Calculated properties

According to r²SCAN+U, KAgNi2F6 (P4/mmm, no. 123) has a unit cell volume (Z = 1) of 125.8 Å³ and a volume per atom of 12.58 Å³.

At the HSE level, Ti8Ge16O47Se (P1) shows a unit-cell volume (72 atoms) of 936.7 Å³ and a volume per atom of 13.01 Å³.

At the PET-MAD-S 1.6 (machine-learned potential) level, BeCd3S4 (P-43m) shows a unit cell volume (8 atoms) of 176.3 Å³.

At the GGA-PBEsol level, Sc8VCu2 (C2/m, no. 12) shows a volume of the unit cell (22 atoms) of 444.2 Å³.

At the GGA-PBEsol level, HfPbO4 (I41/a, no. 88) shows a volume of the conventional unit cell of 286.7 Å³ and a number of formula units Z of 4.

According to r²SCAN, TlHgSe (P21/c) has a volume of the unit cell of 378.2 Å³ and a number of formula units Z of 4.

At the r²SCAN level, Sn7Ge (Cm) shows a conventional cell volume of 538.9 Å³ and a number of formula units Z of 2.

At the r²SCAN level, NbWMo2 (Immm, no. 71) shows a cell volume V of 129.8 Å³ and a number of formula units Z of 2.

At the rev-vdW-DF2 level, AsP7 (Cm, no. 8) shows a cell volume V of 314.1 Å³ and a number of atoms in the cell of 16.

At the GFN1-xTB (tight binding) level, Ti3V2C5 (C2/m) shows a cell volume V (Z = 2) of 182.5 Å³.

According to r²SCAN, CdCS3 (R-3c) has a cell volume (hexagonal axes, 30 atoms) of 606.2 Å³.

At the r²SCAN level, Sc4RhCo2Mg (R-3m, no. 166) (remark: doubtful: a missing or small moment may come from starting with too little spin, or none) shows a volume of the unit cell (hexagonal axes, Z = 3) of 405.4 Å³.

At the r²SCAN level, HfVW2Si4 (Pmm2, no. 25) shows a volume of the conventional unit cell of 120.8 Å³ and a number of formula units Z of 1.

At the r²SCAN level, CaFeCoSiP (Imm2, no. 44) shows a unit cell volume of 143.7 Å³ and a number of formula units Z of 2.

According to revTPSS, Ta3Ru2Al3 (Pmm2, no. 25) has a unit cell volume (Z = 1) of 123.6 Å³ and a volume per atom of 15.45 Å³.

At the r²SCAN level, ScMg2Bi (P4/mmm, no. 123) shows a unit cell volume (4 atoms) of 93.28 Å³ and a volume per atom of 23.32 Å³.